First-principles data

At the r2SCAN level, Au3In3Sb (space group R-3, #148) shows a formation energy of -0.12 eV per atom. According to r2SCAN+U, BaCeO2Cl (space group P4mm, #99) has a distance to the next valence band of its spin of 2.65 eV and a distance to the valence top of the other spin of 2.78 eV.